First-principles data

Y₄PtSe₃ (I4/mmm) by r2SCAN -> states at the Fermi level 0.65 per eV per atom
SrPtIn₃ (Pnma) by r2SCAN -> states at the Fermi level 0.31 per eV per atom